First-principles data

At the r2SCAN level, Cu<sub>6</sub>NaCsS<sub>4</sub> (space group C2/m, No. 12) shows a volume of the unit cell of 862.1 Å³ and a number of formula units Z of 4. According to PET-OMAD-S (machine-learned potential), Ta<sub>2</sub>O<sub>5</sub> (space group I4/mmm, No. 139) has a volume of the unit cell of 263.5 Å³ and a number of formula units Z of 2. According to MACE-MPA-0 (machine-learned potential), ferroelectric NbLiO<sub>3</sub> (space group R3c, No. 161) has a volume of the unit cell (hexagonal axes) of 335.5 Å³ and a number of formula units Z of 6. At the r²SCANh level, Ta<sub>8</sub>ZnMg<sub>15</sub>N<sub>24</sub> (space group P1, No. 1) shows a volume of the unit cell of 627.8 Å³ and a number of formula units Z of 1. According to rev-vdW-DF2, ZrCl (space group P-3m1, No. 164) has a volume of the unit cell of 87.88 Å³ and a number of formula units Z of 2. According to r2SCAN, AuCl (space group I41/amd) has a volume of the unit cell of 413.9 Å³, a number of formula units Z of 8 and a volume per atom of 25.87 Å³. At the r2SCAN level, Ga<sub>6</sub>Pt<sub>3</sub>Ca (space group P2<sub>1</sub>/m, No. 11) shows a volume of the unit cell (20 atoms) of 356.8 Å³ and a volume per atom of 17.84 Å³. At the r²SCAN+rVV10 level, Sm<sub>4</sub>(HO<sub>2</sub>)(SeO<sub>4</sub>)<sub>4</sub>(OH)<sub>3</sub>·4H<sub>2</sub>O (space group P1, No. 1) shows a volume of the unit cell (45 atoms) of 500.9 Å³ and a volume per atom of 11.13 Å³. According to r2SCAN, BaBS<sub>3</sub> (space group P1, No. 1) has a volume of the unit cell of 257.7 Å³ and a number of atoms in the cell of 10. According to GFN1-xTB (tight binding), MoW<sub>2</sub>NbSe<sub>8</sub> (space group Pmm2, No. 25) has a volume of the unit cell (12 atoms) of 223.9 Å³. According to r2SCAN, CeLaH<sub>4</sub> (space group P4/mmm, No. 123) has a volume of the unit cell (Z = 1) of 88.08 Å³. At the LDA level, MgGeO<sub>2</sub> (space group P4/nmm, No. 129) shows a volume of the unit cell of 99.86 Å³, a number of atoms in the cell of 8 and a volume per atom of 12.48 Å³. According to LDA, half-Heusler PdYSb has a volume of the unit cell (12 atoms) of 268.9 Å³ and a volume per atom of 22.41 Å³. According to GFN1-xTB (tight binding), GaAl<sub>2</sub>P<sub>3</sub> (space group Immm, No. 71) has a volume of the unit cell of 212.1 Å³ and a number of formula units Z of 2. At the HISS level, Na<sub>3</sub>Fr<sub>2</sub>I<sub>2</sub>Cl<sub>3</sub> (space group Cm, No. 8) shows a volume of the unit cell of 738.8 Å³, a number of atoms in the cell of 20 and a volume per atom of 36.94 Å³. At the PBEsol level, PtLaP (space group P-6m2, No. 187) shows a volume of the unit cell of 61.67 Å³, a number of formula units Z of 1 and a volume per atom of 20.56 Å³. According to r2SCAN, Li<sub>2</sub>KSb (space group Pmmn, No. 59) has a volume of the unit cell of 219.9 Å³ and a number of formula units Z of 2. At the rVV10 level, cubic NiSe<sub>2</sub> shows a volume of the unit cell (Z = 4) of 219.4 Å³. According to r2SCAN, AgCa<sub>2</sub>P (space group P2<sub>1</sub>/m, No. 11) has a volume of the unit cell (8 atoms) of 192.1 Å³. According to r2SCAN, Mo<sub>2</sub>SnHfO<sub>10</sub> (space group P-1, No. 2) has a volume of the unit cell (14 atoms) of 223.1 Å³. At the LDA level, Fe<sub>3</sub>LaBa<sub>2</sub>O<sub>9</sub> (space group P-3m1, No. 164) shows a volume of the unit cell of 168.5 Å³, a number of formula units Z of 1 and a volume per atom of 11.24 Å³. At the SevenNet-0 (machine-learned potential) level, ZnSr<sub>2</sub>O<sub>3</sub> (space group Immm, No. 71) shows a volume of the unit cell (Z = 2) of 180.5 Å³. At the SevenNet-0 (machine-learned potential) level, SnSe<sub>2</sub>O<sub>6</sub> (space group P2<sub>1</sub>/c, No. 14) shows a volume of the unit cell (Z = 2) of 289.0 Å³. At the r²SCAN+rVV10 level, Zn<sub>5</sub>Cu<sub>2</sub>Rh (space group I4/mmm, No. 139) shows a volume of the unit cell of 204.5 Å³ and a number of atoms in the cell of 16.